monoclinic In₅Bi₃S₁₂ (C2/m) / r2SCAN meta-GGA / Pugh's ductility index (B/G) 1.99 / longitudinal wave velocity 3.69 km/s / transverse sound velocity 2.02 km/s / mean sound speed 2.26 km/s / Debye temperature 234 K / theoretical minimum κL 0.52 W/(m K)
ZnTe (F-43m), Cl on Te's site next to a vacancy of Zn / HSE06 hybrid DFT (remark: another spin is within 0.1 eV) / total spin moment for q = +1 0 Bohr magnetons
monoclinic SbSe₂ (C2/m), Sb vacancy, Δμ at the growth limit of lowest defect ΔHf / r2SCAN+rVV10 with HSE06 band edges / midgap formation energy 0.71 eV
Zr2Te (P63/mmc), (10-10) surface / r2SCAN meta-GGA / work function φ 4.10 eV
orthorhombic NbSrO₃ (Pnma), (111)-oriented surface / r2SCAN meta-GGA / surface energy γ 1.50 J/m²
Ba8Sb4OF2 (I4/mmm) / r2SCAN+rVV10 (remark: has imaginary modes; without LO-TO splitting) / maximum zone-center phonon frequency (no LO-TO splitting) 277 cm^-1
monoclinic AgKP₂O₆ (P2₁/c), temperature: 300 K / r2SCAN meta-GGA / cubic force at classical thermal amplitudes (% of harmonic) 14
monoclinic Ag₂₄Sb₇CS₃₂ (Cm), (100)-oriented surface / r2SCAN meta-GGA / surface energy γ 0.18 J/m²
monoclinic EuTcP₂O₈ (C2/m) / r2SCAN meta-GGA / electric field gradient (EFG) Vzz at europium nuclei -16.9 ×10²¹ V/m² / EFG asymmetry parameter η at the Eu site 0.68 / magnitude of the Eu quadrupole coupling constant 370 MHz / highest zero-field quadrupole resonance frequency of the Eu nuclei 103 MHz / electric field gradient (EFG) Vzz at technetium nuclei -5.44 ×10²¹ V/m² / EFG asymmetry parameter η at the Tc site 0.05
monoclinic Si₂Se₃S (Cm) / r2SCAN+rVV10 shifted to the HSE06 gap / zero-frequency electronic refractive index 2.22 / ε_inf 4.95 / refractive index at 589 nm 2.31 / long-wavelength Δn 0.263 / birefringence Δn at 589 nm 0.293 / Vd 19
Ca4ZrN4 (P-1) / r2SCAN meta-GGA / C44 31.1 GPa / C55 40.6 GPa / C66 49.1 GPa / C14 -4.8 GPa / C15 -9.8 GPa / C16 -5.2 GPa
tetragonal PdCoCaGe₂ (I4̄m2) / r2SCAN meta-GGA / elastic shear modulus 48.7 GPa / Young's modulus E 124 GPa / ν 0.28 / mass density 6.59 g/cm3 / bulk modulus of elasticity 92.7 GPa / universal anisotropy factor AU 0.10
Pd5ZnAs (P4/mmm) / r2SCAN meta-GGA / number of 4p electrons per arsenic atom in filled states 3.4 / occupied As 4p band center relative to the Fermi level -4.73 eV
monoclinic Na₂Te₂O₅ (C2/c), (100)-oriented surface, top layer O, then NaO / r2SCAN meta-GGA / surface energy γ 0.31 J/m²
tetragonal SnZn₂SiP₄ (I4̄), P vacancy, Δμ at the growth limit of lowest defect ΔHf / r2SCAN with HSE06 band edges / defect formation energy ΔHD,q (q = +1, EF = EV) 1.10 eV / defect formation energy ΔHD,q (q = 0, EF = EV) 1.96 eV / defect formation energy ΔHD,q (q = -1, EF = EV) 3.32 eV
tetragonal InPd₄La₂P₃ (P4̄m2) / HSE06 hybrid DFT / calculated band-gap energy (incl. SOC) 0.00 eV
orthorhombic ZrSc₂F₁₁ (Ibam) / r2SCAN meta-GGA / atomic volume 13.5 Å³ per atom
Cd₀.₂₅Mn₀.₇₅Se (P6₃mc), random solid solution / r2SCAN+rVV10 / mass density 4.82 g/cm3 / relative volume deviation from Vegard's law 0.1 %
tetragonal Mg₂NaRbAs₂ (P4mm) / r2SCAN+rVV10 / magnitude of the Na quadrupole coupling constant 2.16 MHz / highest zero-field quadrupole resonance frequency of the Na nuclei 1.08 MHz / electric field gradient (EFG) Vzz at magnesium nuclei -0.62 ×10²¹ V/m² / EFG asymmetry parameter η at the Mg site 0.69 / magnitude of the Mg quadrupole coupling constant 2.96 MHz / highest zero-field quadrupole resonance frequency of the Mg nuclei 0.824 MHz
tetragonal In₂RhSc (I4/mmm) / r2SCAN meta-GGA / reflectance at a wavelength of 450 nm 58 % / reflectance at a wavelength of 550 nm 62 % / reflectance at a wavelength of 633 nm 65 % / reflectance at a wavelength of 650 nm 65 %
trigonal Sn₂ScBa₃O₉ (P3̄m1), C replacing O (next to 2 Sn), site fraction 1/18 / r2SCAN meta-GGA / ΔE_sub 7.24 eV
La2PN (P2/c) / r2SCAN meta-GGA / atomic volume 24.6 Å³ per atom
tetragonal SnAu₂Tb₂ (P4/mbm) / r2SCAN meta-GGA / electronic density of states at the Fermi level N(EF) 0.39 per eV per atom
Ca8HfTi15O40 (Cm) / r2SCANh / enthalpy of formation -3.42 eV/atom
trigonal PdLi₂Br₆ (P3̄1m), two-dimensional crystal, 3-layer / vdW-DF2 / cleavage energy Ecl 0.21 J/m²
orthorhombic TiScCuS₄ (Imma), electrons as charge carriers / r2SCAN with spin–orbit coupling (remark: The undoped crystal's own electrons and holes change the coefficient by 10 μV/K or more up to 10²⁰ per cm³ at 300 K, up to 10²⁰ at 600 K and up to 10²¹ at 900 K, and the second set's often at heavier doping and lower temperature too. Those values, of which some even have their sign reversed, hang on the overlap, and on giving electrons and holes the same relaxation time. r2SCAN can close a real gap. HSE06 gives these bands a gap of 0.34 eV) / S (300 K, doping 1e+18 cm⁻³) 19 uV/K / S (300 K, doping 1e+19 cm⁻³) 5 uV/K / S (300 K, doping 1e+20 cm⁻³) -72 uV/K / S (300 K, doping 1e+21 cm⁻³) -41 uV/K
tetragonal RhNb₄Ta₃ (P4/mmm), (110)-oriented surface, d_slab = 4.6 Å / PET-OMat-S (machine-learned potential) / surface energy γ 2.13 J/m²
orthorhombic Ag₂SeO₄ (Fddd), holes / HSE06 with spin–orbit coupling / S (900 K, doping 1e+18 cm⁻³) 847 uV/K / S (900 K, doping 1e+19 cm⁻³) 648 uV/K / S (900 K, doping 1e+20 cm⁻³) 450 uV/K / S (900 K, doping 1e+21 cm⁻³) 251 uV/K
InSb3S6 (P21/m) / r2SCAN+rVV10 / ∂Eg/∂p -2.2 meV/GPa / calculated derivative of the band gap with respect to ln V 0.03 eV / calculated dE_g^dir/d ln V 1.46 eV / bulk modulus of elasticity 13.6 GPa
orthorhombic TaHfMoC₃ (Imm2) / PET-OMAD-S (machine-learned potential) / lowest ω_opt(Γ) (< 0 if imaginary) 74.58 cm^-1
orthorhombic AlFe₃O₆ (Pna2₁) / r2SCAN+U / maximum local moment m_max 3.90 Bohr magnetons / saturation magnetisation μ_0M_s 0.56 T / energetic preference for ferromagnetism over the lowest-lying alternative ordering -176 meV per magnetic atom
YScN2 (P4/mmm) / r2SCAN with spin–orbit coupling (remark: The undoped crystal's own electrons and holes change the coefficient by 10 μV/K or more up to 10¹⁹ per cm³ at 600 K and up to 10¹⁹ at 900 K, and the second set's often at heavier doping and lower temperature too. Those values, of which some even have their sign reversed, hang on the gap, and on giving electrons and holes the same relaxation time. r2SCAN usually makes a gap too narrow. HSE06 gives these bands a gap of 0.97 eV) / ni at 300 K 5.8e+15 cm^-3 / ni at 600 K 1e+18 cm^-3 / ni at 900 K 7.6e+18 cm^-3